DFT results

NbBr5 [C2/m] was studied in r²SCAN+rVV10, where its net moment per formula unit equals 0.00 μB.
Within SCAN, Fe5Sn [P-3m1] is found to have a net moment per formula unit of 12.95 μB.
ZrV2Cu4Si6 [I4/mmm] was studied in GGA-PBE, where its net moment per formula unit equals 0.00 μB.
Ba2TiSnO6 [Fm-3m] was studied in r²SCAN, where its net moment per formula unit equals 0.00 μB.
Within r²SCAN+rVV10, BaSr2Co3O6 [C2] (remark: another spin order may be lower) is found to have a net moment per formula unit of 9.0 μB.
MnFe5Ni6 [C2/m] was studied in GAM (remark: another spin order may be lower), where its net moment per formula unit equals 21.25 μB.
Within DFT-LDA, BiHgS2Cl [C2/m] is found to have a net moment per formula unit of 0.00 μB.
Within r²SCAN, Zr4CdC3 [P63/mmc] is found to have a net moment per formula unit of 0.00 μB.